DFT results

orthorhombic FeRhPt3 [Cmcm]
functional: DFT-r2SCAN
resistivity–mean free path product along the worst axis: 15.6 ×10⁻¹⁶ Ω m²
current spin polarisation P: 27 %

monoclinic NiCoAs2S2 [P21]
functional: DFT-r2SCAN
resistivity–mean free path product along the worst axis: 69.5 ×10⁻¹⁶ Ω m²
current spin polarisation P: 100 %

La2NiIrGe4 [Amm2]
functional: DFT-r2SCAN
resistivity–mean free path product along the worst axis: 40.4 ×10⁻¹⁶ Ω m²

orthorhombic Zr2Ag [Cmcm]
functional: DFT-r2SCAN
resistivity–mean free path product along the worst axis: 16.3 ×10⁻¹⁶ Ω m²

orthorhombic ScPTe [Pnma]
functional: DFT-r2SCAN
resistivity–mean free path product along the worst axis: 672 ×10⁻¹⁶ Ω m²

tetragonal SrCu4Al8 [I4/mmm]
functional: DFT-r2SCAN
resistivity–mean free path product along the worst axis: 19.0 ×10⁻¹⁶ Ω m²

monoclinic Mn2V3Te8 [C2/m]
functional: r²SCAN+rVV10
resistivity–mean free path product along the worst axis: 66.4 ×10⁻¹⁶ Ω m²
current spin polarisation P: 5 %

orthorhombic Ca3Au9Si2 [Pnnm]
functional: DFT-r2SCAN
resistivity–mean free path product along the worst axis: 28.2 ×10⁻¹⁶ Ω m²

BaMgPdAu [R3m]
functional: DFT-r2SCAN
resistivity–mean free path product along the worst axis: 41.8 ×10⁻¹⁶ Ω m²

tetragonal Zr3CuZn2 [P4/mmm]
functional: DFT-r2SCAN
resistivity–mean free path product along the worst axis: 17.3 ×10⁻¹⁶ Ω m²

orthorhombic Cu2NiSe2 [Ibam]
functional: DFT-r2SCAN
resistivity–mean free path product along the worst axis: 20.9 ×10⁻¹⁶ Ω m²

orthorhombic Mn3CP [Cmcm]
functional: DFT-r2SCAN
resistivity–mean free path product along the worst axis: 34.3 ×10⁻¹⁶ Ω m²